Simulation summary

1. trigonal AgAsTeO6 (P-31c): r2SCAN + spin-orbit coupling (remark: The undoped crystal's own electrons and holes change the coefficient by 10 μV/K or more up to 10¹⁸ per cm³ at 600 K and up to 10¹⁹ at 900 K, and the second set's often at heavier doping and lower temperature too. Those values, of which some even have their sign reversed, hang on the gap, and on giving electrons and holes the same relaxation time. r2SCAN usually makes a gap too narrow. HSE06 gives these bands a gap of 2.06 eV) thermopower of the undoped material at 600 K assuming DOS-proportional scattering -642 μV K⁻¹, thermopower of the undoped material at 900 K assuming DOS-proportional scattering -417 μV K⁻¹
2. monoclinic BiSe2 (C2/m): r2SCAN + spin-orbit coupling (remark: The undoped crystal's own electrons and holes change the coefficient by 10 μV/K or more up to 10¹⁹ per cm³ at 600 K and up to 10²⁰ at 900 K, and the second set's often at heavier doping and lower temperature too. Those values, of which some even have their sign reversed, hang on the gap, and on giving electrons and holes the same relaxation time. r2SCAN usually makes a gap too narrow. HSE06 gives these bands a gap of 0.45 eV) thermopower of the undoped material at room temperature assuming DOS-proportional scattering -438 μV K⁻¹, thermopower of the undoped material at 600 K assuming DOS-proportional scattering -262 μV K⁻¹, thermopower of the undoped material at 900 K assuming DOS-proportional scattering -178 μV K⁻¹
3. Ba2GeSe4 (P21/m): r2SCAN + spin-orbit coupling thermopower of the undoped material at 900 K assuming DOS-proportional scattering -119 μV K⁻¹
4. cubic DySb (Fm-3m): r2SCAN + spin-orbit coupling (remark: The undoped crystal's own electrons and holes change the coefficient by 10 μV/K or more up to 10²¹ per cm³ at 300 K, up to 10²¹ at 600 K and up to 10²¹ at 900 K, and the second set's often at heavier doping and lower temperature too. Those values, of which some even have their sign reversed, hang on the overlap, and on giving electrons and holes the same relaxation time. r2SCAN can close a real gap. In the DFT code and without spin-orbit coupling, HSE06 gives these bands no gap) thermopower of the undoped material at room temperature assuming DOS-proportional scattering -4 μV K⁻¹, thermopower of the undoped material at 600 K assuming DOS-proportional scattering -6 μV K⁻¹, thermopower of the undoped material at 900 K assuming DOS-proportional scattering -8 μV K⁻¹
5. monoclinic Zr3Sn2S8 (C2/m): HSE06 + spin-orbit coupling thermopower of the undoped material at 600 K assuming DOS-proportional scattering -117 μV K⁻¹, thermopower of the undoped material at 900 K assuming DOS-proportional scattering 24 μV K⁻¹
6. orthorhombic NaTa3N5 (Cmcm): HSE06 + spin-orbit coupling thermopower of the undoped material at room temperature assuming DOS-proportional scattering 7 μV K⁻¹, thermopower of the undoped material at 600 K assuming DOS-proportional scattering 12 μV K⁻¹, thermopower of the undoped material at 900 K assuming DOS-proportional scattering 20 μV K⁻¹
7. trigonal Au7P10I (P-31m): r2SCAN + spin-orbit coupling (remark: The undoped crystal's own electrons and holes change the coefficient by 10 μV/K or more up to 10¹⁸ per cm³ at 600 K and up to 10¹⁹ at 900 K, and the second set's often at heavier doping and lower temperature too. Those values, of which some even have their sign reversed, hang on the gap, and on giving electrons and holes the same relaxation time. r2SCAN usually makes a gap too narrow. HSE06 gives these bands a gap of 0.83 eV) thermopower of the undoped material at room temperature assuming DOS-proportional scattering -921 μV K⁻¹, thermopower of the undoped material at 600 K assuming DOS-proportional scattering -490 μV K⁻¹, thermopower of the undoped material at 900 K assuming DOS-proportional scattering -335 μV K⁻¹
8. tetragonal Zr3Pd4Bi4 (I-42m): HSE06 + spin-orbit coupling thermopower of the undoped material at room temperature assuming DOS-proportional scattering -864 μV K⁻¹, thermopower of the undoped material at 600 K assuming DOS-proportional scattering -439 μV K⁻¹, thermopower of the undoped material at 900 K assuming DOS-proportional scattering -290 μV K⁻¹
9. orthorhombic Y2RhSbO7 (Imma): r2SCAN + spin-orbit coupling thermopower of the undoped material at 900 K assuming DOS-proportional scattering -417 μV K⁻¹
10. monoclinic In2AlAsSe3 (Cm): r2SCAN + spin-orbit coupling (remark: The undoped crystal's own electrons and holes change the coefficient by 10 μV/K or more up to 10¹⁸ per cm³ at 900 K, and the second set's often at heavier doping and lower temperature too. Those values hang on the gap, and on giving electrons and holes the same relaxation time. r2SCAN usually makes a gap too narrow. HSE06 gives these bands a gap of 1.36 eV) thermopower of the undoped material at 600 K assuming DOS-proportional scattering -744 μV K⁻¹, thermopower of the undoped material at 900 K assuming DOS-proportional scattering -488 μV K⁻¹
11. tetragonal Sr5Bi3F (I4/mcm): r2SCAN + spin-orbit coupling (remark: The undoped crystal's own electrons and holes change the coefficient by 10 μV/K or more up to 10¹⁸ per cm³ at 300 K, up to 10¹⁹ at 600 K and up to 10¹⁹ at 900 K, and the second set's often at heavier doping and lower temperature too. Those values hang on the gap, and on giving electrons and holes the same relaxation time. r2SCAN usually makes a gap too narrow. HSE06 gives these bands a gap of 0.01 eV) thermopower of the undoped material at room temperature assuming DOS-proportional scattering -124 μV K⁻¹, thermopower of the undoped material at 600 K assuming DOS-proportional scattering -61 μV K⁻¹, thermopower of the undoped material at 900 K assuming DOS-proportional scattering -24 μV K⁻¹
12. Cu2MgGeSe4 (I-42m): HSE06 + spin-orbit coupling thermopower of the undoped material at 600 K assuming DOS-proportional scattering -954 μV K⁻¹, thermopower of the undoped material at 900 K assuming DOS-proportional scattering -630 μV K⁻¹
13. tetragonal Zn2SnGeAs4 (I-4): r2SCAN + spin-orbit coupling (remark: The undoped crystal's own electrons and holes change the coefficient by 10 μV/K or more up to 10¹⁸ per cm³ at 600 K and up to 10¹⁹ at 900 K, and the second set's often at heavier doping and lower temperature too. Those values, of which some even have their sign reversed, hang on the gap, and on giving electrons and holes the same relaxation time. r2SCAN usually makes a gap too narrow. HSE06 gives these bands a gap of 0.82 eV) thermopower of the undoped material at room temperature assuming DOS-proportional scattering -591 μV K⁻¹, thermopower of the undoped material at 600 K assuming DOS-proportional scattering -274 μV K⁻¹, thermopower of the undoped material at 900 K assuming DOS-proportional scattering -180 μV K⁻¹
14. ReTeS (F-43m): HSE06 + spin-orbit coupling thermopower of the undoped material at room temperature assuming DOS-proportional scattering 422 μV K⁻¹, thermopower of the undoped material at 600 K assuming DOS-proportional scattering 337 μV K⁻¹, thermopower of the undoped material at 900 K assuming DOS-proportional scattering 274 μV K⁻¹
15. monoclinic Sr3Al2P4 (C2/c): r2SCAN + spin-orbit coupling thermopower of the undoped material at 900 K assuming DOS-proportional scattering 378 μV K⁻¹
16. trigonal BaMg5Sb4 (P-3m1): HSE06 + spin-orbit coupling thermopower of the undoped material at 600 K assuming DOS-proportional scattering 192 μV K⁻¹